With PBEsol+DMFT, we obtain for vanadium ditelluride (VTe2) (space group P-3m1, trigonal) (strained +1.2% in shear between [1-100] and [0001]) a γ of 21.126 mJ/(mol K²).
Calculations on NbPt3 (space group P2_1/m, monoclinic) (-3.6% biaxial strain in (010), no Poisson relaxation) with PBEsol+DMFT yield a γ of 3.988 mJ/(mol K²).
Calculations on YZrCo2 (space group P4/mmm, tetragonal) with PBEsol+DMFT yield a γ of 14.800 mJ/(mol K²).
Calculations on RhNi3Ag2 (space group Amm2) with PBEsol+DMFT yield a γ of 92.10 mJ/(mol K²).
With PBEsol+DMFT, we obtain for Fe4Co (space group P-3m1) a γ of 23.180 mJ/(mol K²).
Calculations on Ti4MnCu (space group P4/mmm) with PBEsol+DMFT yield a γ of 27.840 mJ/(mol K²).
With PBEsol+DMFT, we obtain for Mg4RuAg3 (space group P4/mmm) a γ of 12.336 mJ/(mol K²).
Calculations on a film with its surfaces parallel to the (001) planes of CrAl12 (approximately 8 Å thick, with Si on the outermost Al sites) with PBEsol+DMFT yield a γ of 16.72 mJ/(mol K²).
With PBEsol+DMFT, we obtain for Sr6FeCoC8 (space group P-1) a γ of 45.50 mJ/(mol K²).
With PBEsol+DMFT, we obtain for Mo3Ir (space group Pm-3n) (at 7.5 GPa) a γ of 12.244 mJ/(mol K²).
With PBEsol+DMFT, we obtain for YNi2Sb (space group P63/mmc) a γ of 11.956 mJ/(mol K²).
Calculations on RhCo6Pt (space group P4/mmm, tetragonal) with PBEsol+DMFT yield a γ of 95.92 mJ/(mol K²).
Calculations on ScCo2Sn (space group Fm-3m, cubic) with PBEsol+DMFT yield a γ of 33.620 mJ/(mol K²).
With PBEsol+DMFT, we obtain for Sr2RuRhSi2 (space group P-4m2) a γ of 7.542 mJ/(mol K²).
With PBEsol+DMFT, we obtain for diniobium carbide (Nb2C) (space group P-3m1, trigonal) ((11-20) biaxial strain, ε = +2%) a γ of 2.802 mJ/(mol K²). Experiment gives unstrained NbC0.5 (alloy, orthorhombic) a Sommerfeld coefficient of 0.839 mJ/(mol K²).
With PBEsol+DMFT, we obtain for the (100) surface of CoNi4Cu5 (space group C2/m) (12.4 Å film) a γ of 128.6 mJ/(mol K²).
With PBEsol+DMFT, we obtain for Y2Cu2O5 (space group C2/m) a γ of 32.148 mJ/(mol K²).
With PBEsol+DMFT, we obtain for WFe5 (space group P-62m, hexagonal) a γ of 27.348 mJ/(mol K²).
With PBEsol+DMFT, we obtain for Fe2AlSi (space group P4/mmm, tetragonal) ((100) biaxial strain, ε = -2.4%) a γ of 10.296 mJ/(mol K²).
With PBEsol+DMFT, we obtain for Nb3WO6 (space group R3) a γ of 19.37 mJ/(mol K²).
With PBEsol+DMFT, we obtain for NiAg2CuIn2 (space group P3m1) (-3% biaxial strain in the (0001) plane) a γ of 4.782 mJ/(mol K²).
Calculations on ordered FeSn1.5Si0.5 (space group I4mm, tetragonal) with PBEsol+DMFT yield a γ of 11.199 mJ/(mol K²).
With PBEsol+DMFT, we obtain for RbMoTeO6 (space group P312) (+0.5% uniaxial strain along [0001]) a γ of 7.533 mJ/(mol K²).
With PBEsol+DMFT, we obtain for CrP (space group C2/c) a γ of 6.150 mJ/(mol K²).
Calculations on Fe4CoIr7 (space group Cmmm, orthorhombic) with PBEsol+DMFT (remark: not the ground state) yield a γ of 65.54 mJ/(mol K²).
With PBEsol+DMFT, we obtain for MgScTi4Co6 (space group I4/mmm, tetragonal) (under 10 GPa) a γ of 36.02 mJ/(mol K²).
With PBEsol+DMFT, we obtain for Lu2NiGa (space group P4/mmm) a γ of 5.976 mJ/(mol K²).
With PBEsol+DMFT, we obtain for SnMoSe4 (space group I41md) a γ of 19.110 mJ/(mol K²).
Calculations on VFeP (space group P6_3/mmc, hexagonal) with PBEsol+DMFT yield a γ of 10.944 mJ/(mol K²).
With PBEsol+DMFT, we obtain for TiW2Al2 (space group P4/mbm) a γ of 4.670 mJ/(mol K²).
Calculations on NbMnGaC (space group P-6m2, hexagonal) with PBEsol+DMFT yield a γ of 23.276 mJ/(mol K²).
Calculations on Lu2MnNi3Ge4 (space group C222, orthorhombic) with PBEsol+DMFT yield a γ of 18.67 mJ/(mol K²).